Computed values

trigonal SrGeWO$_6$ (space group P312) was studied in r2SCAN, where its electron effective mass in the ab plane equals 0.63 m0 and its electron effective mass m$_e$* along the c direction equals 4.0 m0. KTlS (space group P21/m) was studied in r²SCAN+rVV10, where its electron effective mass along the b axis equals 0.34 m0, its m$_e$* (13° from a*) equals 0.48 m0 and its electron effective mass in a direction tilted 13 degrees from the c axis equals 0.65 m0. tetragonal BiNiIrO$_6$ (space group P4$_2$nm) was studied in r²SCAN+U, where its electron effective mass in the ab plane equals 0.71 m0 and its electron effective mass m$_e$* along the c direction equals 0.51 m0. C10H23NO4 (space group P-1) was studied in r²SCAN+rVV10, where its electron mass 24° off the [110] direction equals 1.9 m0 and its electron mass 11° off the [1−10] direction equals 3.5 m0. Within r²SCAN+rVV10, rhombohedral Li$_4$Y$_3$PuTe$_8$ (space group R-3m) is found to have an electron effective mass in the ab plane of 4.8 m0 and an electron effective mass m$_e$* along the c direction of 13 m0. Within r2SCAN, triclinic Na$_3$(H$_2$SO$_4$)(HSO$_4$)$_3$ (space group P1) is found to have an electron mass 28° off the [111] direction of 0.53 m0, an electron mass 19° off the [1−1−1] direction of 0.56 m0 and an electron mass 12° off the [11−1] direction of 0.59 m0. Within r2SCAN, triclinic AgAuHF$_6$ (space group P1) is found to have a [101]-direction electron mass of 3.9 m0 and an electron mass 13° off the [10−1] direction of 23 m0. Within r2SCAN, rhombohedral Ca$_4$Ce$_3$NpN$_8$ (space group R-3m) is found to have an electron effective mass in the ab plane of 23 m0 and an electron effective mass m$_e$* along the c direction of 7.5 m0. tetragonal Sr$_2$GaO$_3$Cl (space group P4/nmm) was studied in r2SCAN, where its electron effective mass in the ab plane equals 0.31 m0 and its electron effective mass m$_e$* along the c direction equals 1.6 m0. Within r2SCAN, orthorhombic ScGaS$_3$ (space group Pnma) is found to have an electron effective mass along the b axis of 1.2 m0, a m$_e$*[100] of 1.4 m0 and an electron effective mass m$_e$* along the c direction of 5.2 m0. monoclinic SrTh(PO$_4$)$_2$ (space group C2) was studied in r2SCAN, where its electron effective mass along the b axis equals 7.5 m0 and its m$_e$*[100] equals 26 m0. Within r2SCAN, monoclinic LiSbSeS (space group Cc) is found to have an electron effective mass along the b axis of 0.048 m0, an electron effective mass m$_e$* along the c direction of 0.11 m0 and an electron effective mass perpendicular to the bc plane of 0.97 m0. monoclinic BaW$_2$O$_4$(PO$_4$)$_2$ (space group P2$_1$/c) was studied in r2SCAN, where its electron mass 27° off the [10−1] direction equals 2.7 m0, its [101]-direction electron mass equals 11 m0 and its electron effective mass along the b axis equals 22 m0. triclinic V$_2$O$_3$ (space group P-1) was studied in r²SCAN+U, where its electron mass 14° off the [011] direction equals 3.2 m0, its electron mass 23° off the [101] direction equals 9.7 m0 and its electron mass 12° off the [110] direction equals 32 m0. Within r²SCAN+rVV10, monoclinic FeCH$_3$PO$_3$·H$_2$O (space group P2$_1$) is found to have a m$_e$*[100] of 16 m0. tetragonal CuIn$_2$PS$_2$ (space group I-4m2) was studied in r2SCAN, where its electron effective mass in the ab plane equals 0.095 m0 and its electron effective mass m$_e$* along the c direction equals 0.070 m0. Within r²SCAN+rVV10, Ba2Sr3As4 (space group P21/c) is found to have an electron effective mass along the b axis of 0.58 m0, an electron effective mass in a direction tilted 12 degrees from the c axis of 0.96 m0 and a m$_e$* (12° from a*) of 3.7 m0. Within r²SCAN+U+rVV10, K2WCl4F2 (space group C2/m) is found to have a m$_e$*[100] of 11 m0 and an electron effective mass along the b axis of 26 m0. K3AmSi2O7 (space group Cmcm) was studied in r2SCAN, where its m$_e$*[100] equals 5.7 m0. Within r2SCAN, rhombohedral CuHfNS (space group R-3m) is found to have an electron effective mass in the ab plane of 0.63 m0 and an electron effective mass m$_e$* along the c direction of 4.6 m0. monoclinic SnWF$_5$ (space group C2/c) was studied in r²SCAN+U, where its conduction-band effective mass at 18° from the a axis equals 0.65 m0, its m$_e$* at 18° from the ab-plane normal equals 0.66 m0 and its electron effective mass along the b axis equals 0.79 m0. α-MnTe was studied in r2SCAN, where its electron effective mass in the ab plane equals 0.60 m0 and its electron effective mass m$_e$* along the c direction equals 2.4 m0. C12H20MgN2 (space group P-1) was studied in r²SCAN+rVV10, where its electron mass 10° off the [011] direction equals 4.5 m0, its electron mass 6° off the [01−1] direction equals 7.2 m0 and its electron effective mass perpendicular to the bc plane equals 42 m0. monoclinic BaSnO$_2$ (space group P2$_1$/c) was studied in r2SCAN, where its electron effective mass along the b axis equals 0.48 m0, its m$_e$* at 6° from the ab-plane normal equals 0.59 m0 and its conduction-band effective mass at 6° from the a axis equals 2.0 m0. Within r²SCAN+rVV10, monoclinic C$_5$H$_6$N$_2$O$_4$ (space group C2/c) is found to have a [101]-direction electron mass of 2.5 m0 and an electron effective mass along the b axis of 8.0 m0. Within r²SCAN+U, Ba3CrSn2O9 (space group C2/m) is found to have an electron effective mass along the b axis of 1.5 m0 and an electron effective mass m$_e$* along the c direction of 28 m0. monoclinic BiScO$_4$ (space group P2/c) was studied in r2SCAN, where its electron effective mass along the b axis equals 0.36 m0, its m$_e$* (18° from a*) equals 0.37 m0 and its electron effective mass in a direction tilted 18 degrees from the c axis equals 0.77 m0. tetragonal RbKNpO$_4$ (space group I4mm) was studied in r2SCAN, where its electron effective mass in the ab plane equals 1.5 m0. trigonal CsKNaSb (space group P-3m1) was studied in r²SCAN+rVV10, where its electron effective mass in the ab plane equals 0.18 m0 and its electron effective mass m$_e$* along the c direction equals 0.24 m0. Within r²SCAN+rVV10, AgAu2PS4 (space group I222) is found to have a m$_e$*[100] of 0.51 m0, an electron effective mass along the b axis of 0.60 m0 and an electron effective mass m$_e$* along the c direction of 0.61 m0. triclinic C$_8$H$_8$OS$_2$ (space group P-1) was studied in r²SCAN+rVV10, where its conduction-band effective mass at 14° from the a axis equals 7.4 m0, its electron mass 13° off the [01−1] direction equals 13 m0 and its electron mass 7° off the [1−1−1] direction equals 22 m0. Within r²SCAN+rVV10, monoclinic SiAs is found to have a m$_e$* at 11° from the ab-plane normal of 0.27 m0, an electron effective mass along the b axis of 0.41 m0 and a conduction-band effective mass at 11° from the a axis of 0.76 m0.